Simulation summary

## Al6PAs2Sb3 (space group Cm)
HSE06 hybrid DFT results
unit-cell volume (24 atoms): 611.1 Å³

## RbLiGeBr4 (space group P21/m)
r²SCAN+rVV10 results
unit cell volume: 428.3 Å³
number of atoms in the cell: 14

## tetragonal Ag₂PdH₄ (silver palladium hydride) (space group #139)
r2SCAN meta-GGA results
volume of the conventional unit cell: 149.4 Å³
number of atoms in the cell: 14
volume per atom: 10.67 Å³

## monoclinic Dy₂Y₂BICl₄ (space group #12)
r²SCAN+rVV10 results
unit cell volume: 526.4 Å³
number of atoms in the cell: 20
volume per atom: 26.32 Å³